- cobalt-nickel-boron amorphous alloy (60 at.% Co, 12 at.% Ni and 28 at.% B): r²SCAN (remark: a learned potential made the glass; this method failed its lab check) vibrational thermal conductivity at 300 K 0.93 W/(m K)
- zirconium-iron amorphous alloy (76 at.% Zr and 24 at.% Fe): r²SCAN (remark: a learned potential made the glass; this method failed its lab check) vibrational thermal conductivity at 300 K 0.62 W/(m K)
- iron-zirconium-cobalt amorphous alloy (67 at.% Fe, 20 at.% Zr and 13 at.% Co): r²SCAN (remark: a learned potential made the glass; this method failed its lab check) vibrational thermal conductivity at 300 K 0.79 W/(m K)